Calculated properties

Crystal  Space group  Case  Theory  Remark  Result  experimental value
In$_{3}$Sc$_{2}$YSe$_{6}$  No. 12  -  r2SCAN+rVV10  -  C$_{V}$ at 50 K 139 J/(mol K); C$_{V}$ at 100 K 229 J/(mol K); C$_{V}$ at 200 K 277 J/(mol K); C$_{V}$ at 298 K 289 J/(mol K); C$_{V}$ at 600 K 296 J/(mol K); C$_{V}$ at 1000 K 299 J/(mol K)  -
Ga$_{2}$ZnTe$_{2}$Se$_{2}$  No. 1  -  r2SCAN+rVV10  -  C$_{V}$ at 50 K 65.8 J/(mol K); C$_{V}$ at 100 K 121.1 J/(mol K); C$_{V}$ at 200 K 157.5 J/(mol K); C$_{V}$ at 298 K 166.6 J/(mol K); C$_{V}$ at 600 K 172.2 J/(mol K); C$_{V}$ at 1000 K 173.6 J/(mol K)  -
Sr$_{4}$H$_{5}$F$_{3}$  No. 215  -  r²SCAN  -  isotropically averaged linear thermal expansion coefficient (TEC) at 300 K 15.17 ppm/K; macroscopic Grüneisen parameter at 300 K 1.342; C$_{p}$(300 K) 204.8 J/(mol K); entropy (298.15 K) 241.1 J/(mol K)  -
CrB-type NbB  -  -  r²SCAN  -  energy above the convex hull 0.0 meV/atom; energy of cohesion 7.16 eV/atom; electronic DOS g(E$_{F}$) 0.23 per eV per atom; band value of the electronic specific heat coefficient 1.10 mJ/(mol K²); volumetric mass density 7.54 g/cm3  Sommerfeld coefficient 1.39 mJ/(mol K²) (traces of Nb3B2), density 7.6 g/cm³ (Bf, orthorhombic)
InRu$_{2}$Hf  No. 225  -  PBEsol+DMFT  -  Sommerfeld coefficient 10.852 mJ/(mol K²)  -
SnNi  No. 11  constrained to the CuSn lattice  PBEsol+DMFT  -  Sommerfeld coefficient 3.884 mJ/(mol K²)  -
CrLaS$_{3}$  No. 62  -  r²SCAN  -  vibrational entropy S$_{vib}$ at T = 50 K 9.5 J/(mol K); vibrational entropy S$_{vib}$ at T = 100 K 38.0 J/(mol K); vibrational entropy S$_{vib}$ at T = 200 K 96.0 J/(mol K); vibrational entropy S$_{vib}$ at T = 298 K 139.0 J/(mol K); vibrational entropy S$_{vib}$ at T = 600 K 221.5 J/(mol K); vibrational entropy S$_{vib}$ at T = 1000 K 284.5 J/(mol K)  -
SrSn2Sb2  R-3m  -  r2SCAN+rVV10  -  energy above the convex hull 0.0 meV/atom; energy of cohesion 3.40 eV/atom; electronic DOS g(E$_{F}$) 0.03 per eV per atom; band value of the electronic specific heat coefficient 0.30 mJ/(mol K²); volumetric mass density 5.88 g/cm3; SOC-corrected formation energy -0.506 eV/atom  -
orthorhombic SmNiGa2  Cmmm  -  r²SCAN  -  C$_{V}$ at 50 K 34.8 J/(mol K); C$_{V}$ at 100 K 68.8 J/(mol K); C$_{V}$ at 200 K 89.6 J/(mol K); C$_{V}$ at 298 K 94.8 J/(mol K); C$_{V}$ at 600 K 98.4 J/(mol K); C$_{V}$ at 1000 K 99.2 J/(mol K)  -
AuPt$_{2}$Y  No. 119  -  r²SCAN  -  energy above the convex hull 70 meV/atom; energy of cohesion 5.63 eV/atom; electronic DOS g(E$_{F}$) 0.24 per eV per atom; band value of the electronic specific heat coefficient 2.28 mJ/(mol K²); volumetric mass density 15.56 g/cm3; SOC-corrected formation energy -0.873 eV/atom  -
Ta3Pd2Pt2  Cmmm  -  r²SCAN  -  energy above the convex hull 99 meV/atom; energy of cohesion 6.71 eV/atom; electronic DOS g(E$_{F}$) 0.54 per eV per atom; band value of the electronic specific heat coefficient 8.89 mJ/(mol K²); volumetric mass density 17.01 g/cm3; SOC-corrected formation energy -0.500 eV/atom  -
AlMoZr  No. 38  -  r²SCAN  -  energy above the convex hull 22 meV/atom; energy of cohesion 5.34 eV/atom; electronic DOS g(E$_{F}$) 0.85 per eV per atom; band value of the electronic specific heat coefficient 6.00 mJ/(mol K²); volumetric mass density 6.63 g/cm3  -
Ti5Ga3  P63/mcm  -  r²SCAN  -  vibrational entropy S$_{vib}$ at T = 50 K 13.6 J/(mol K); vibrational entropy S$_{vib}$ at T = 100 K 63.2 J/(mol K); vibrational entropy S$_{vib}$ at T = 200 K 160.8 J/(mol K); vibrational entropy S$_{vib}$ at T = 298 K 232.0 J/(mol K); vibrational entropy S$_{vib}$ at T = 600 K 364.8 J/(mol K); vibrational entropy S$_{vib}$ at T = 1000 K 465.6 J/(mol K)  -
2H-VSe$_{2}$  -  -  PBEsol+DMFT  -  Sommerfeld coefficient 15.219 mJ/(mol K²)  -
Ti4Zn3  P6/mmm  -  r²SCAN  -  energy above the convex hull 27 meV/atom; energy of cohesion 3.51 eV/atom; electronic DOS g(E$_{F}$) 0.84 per eV per atom; band value of the electronic specific heat coefficient 13.86 mJ/(mol K²); volumetric mass density 5.97 g/cm3  -
a-(Ta$_{2}$O$_{5}$)$_{0.818}$(TiO$_{2}$)$_{0.182}$  -  -  r2SCAN+rVV10  a learned potential made the glass  S$_{vib}$ at T = 300 K 2.43 k_B per atom; zero-point energy 72.0 meV/atom  -
MoVS$_{2}$Se$_{2}$  No. 160  -  PBEsol+DMFT  -  Sommerfeld coefficient 13.974 mJ/(mol K²)  -
Y2Pd5Cu  Pbam  -  r²SCAN  -  energy above the convex hull 0.0 meV/atom; energy of cohesion 4.89 eV/atom; electronic DOS g(E$_{F}$) 0.17 per eV per atom; band value of the electronic specific heat coefficient 3.28 mJ/(mol K²); volumetric mass density 9.53 g/cm3  -
HfZrTiNi2Pd2As4  Pm  -  r²SCAN  -  energy above the convex hull 21 meV/atom; energy of cohesion 4.98 eV/atom; electronic DOS g(E$_{F}$) 0.18 per eV per atom; band value of the electronic specific heat coefficient 4.7 mJ/(mol K²); volumetric mass density 8.61 g/cm3; SOC-corrected formation energy -0.819 eV/atom  -
RuCr  No. 65  -  r²SCAN  -  energy above the convex hull 136 meV/atom; energy of cohesion 4.76 eV/atom; electronic DOS g(E$_{F}$) 0.75 per eV per atom; band value of the electronic specific heat coefficient 3.52 mJ/(mol K²); volumetric mass density 9.78 g/cm3  -
In$_{8}$NiSc$_{2}$  No. 123  -  first-order quasi-harmonic phonons in HSE06 (with r2SCAN's k-mesh correction)  -  average linear thermal expansion coefficient at 300 K (HSE06) 18.6 ppm/K; thermodynamic Grüneisen parameter at 300 K calculated with the HSE06 hybrid functional 2.02; rate of pressure rise with temperature at constant volume (HSE06, 300 K) 3.75 MPa/K; Reuss bound on the bulk modulus at 300 K calculated with the HSE06 hybrid functional 63.8 GPa; C$_{p}$(300 K) from HSE06 278 J/(mol K); HSE06 volume at 300 K including vibrational effects 22.15 Å³ per atom  -
In$_{4}$Y$_{3}$La$_{4}$  No. 71  -  r²SCAN  -  energy above the convex hull 79 meV/atom; energy of cohesion 3.89 eV/atom; electronic DOS g(E$_{F}$) 0.78 per eV per atom; band value of the electronic specific heat coefficient 20.4 mJ/(mol K²); volumetric mass density 6.17 g/cm3  -
Pt$_{4}$IrRh$_{5}$  No. 123  -  r²SCAN  -  energy above the convex hull 8 meV/atom; energy of cohesion 5.74 eV/atom; electronic DOS g(E$_{F}$) 1.33 per eV per atom; band value of the electronic specific heat coefficient 31.3 mJ/(mol K²); volumetric mass density 17.12 g/cm3; SOC-corrected formation energy -0.040 eV/atom  -
H$_{2}$I$_{3}$  No. 43  -  r2SCAN+rVV10  -  energy of cohesion 1.72 eV/atom; electronic DOS g(E$_{F}$) 0.49 per eV per atom; band value of the electronic specific heat coefficient 5.80 mJ/(mol K²); volumetric mass density 4.14 g/cm3; SOC-corrected formation energy 0.072 eV/atom  -
InCu$_{2}$AgSe$_{4}$  No. 121  -  PBEsol+DMFT  -  Sommerfeld coefficient 16.784 mJ/(mol K²)  -
RhYBN  No. 129  -  r²SCAN  -  energy above the convex hull 0.0 meV/atom; energy of cohesion 6.43 eV/atom; electronic DOS g(E$_{F}$) 0.27 per eV per atom; band value of the electronic specific heat coefficient 2.52 mJ/(mol K²); volumetric mass density 7.10 g/cm3  -
SrPdPtIn2  P4/nmm  -  r²SCAN  -  energy above the convex hull 12 meV/atom; energy of cohesion 4.04 eV/atom; electronic DOS g(E$_{F}$) 0.48 per eV per atom; band value of the electronic specific heat coefficient 5.60 mJ/(mol K²); volumetric mass density 8.78 g/cm3; SOC-corrected formation energy -0.752 eV/atom  -
AuSc$_{3}$Ge$_{3}$  No. 12  -  r²SCAN  -  energy above the convex hull 51 meV/atom; energy of cohesion 4.67 eV/atom; electronic DOS g(E$_{F}$) 0.45 per eV per atom; band value of the electronic specific heat coefficient 7.49 mJ/(mol K²); volumetric mass density 6.90 g/cm3; SOC-corrected formation energy -0.808 eV/atom  -
CuNiTe  No. 216  (110) facet, 4.1 Å thin film  PBEsol+DMFT  -  Sommerfeld coefficient 16.347 mJ/(mol K²)  -
InMg$_{7}$  No. 225  -  PET-OMAD-S (machine-learned potential)  -  lowest optical phonon frequency at Γ (imaginary shown as negative) 87.89 cm⁻¹; isotropically averaged linear thermal expansion coefficient (TEC) at 300 K -13.62 ppm/K; macroscopic Grüneisen parameter at 300 K -0.937; C$_{p}$(300 K) 191.84 J/(mol K); entropy (298.15 K) 282.08 J/(mol K)  -
VMnMg$_{14}$O$_{16}$  No. 123  -  r2SCAN+U  -  C$_{V}$ at 50 K 19 J/(mol K); C$_{V}$ at 100 K 144 J/(mol K); C$_{V}$ at 200 K 442 J/(mol K); C$_{V}$ at 298 K 595 J/(mol K); C$_{V}$ at 600 K 739 J/(mol K); C$_{V}$ at 1000 K 778 J/(mol K)  -
GaIn$_{5}$Ca$_{2}$  No. 139  -  r²SCAN  -  energy above the convex hull 75 meV/atom; energy of cohesion 2.76 eV/atom; electronic DOS g(E$_{F}$) 0.38 per eV per atom; band value of the electronic specific heat coefficient 7.20 mJ/(mol K²); volumetric mass density 6.06 g/cm3  -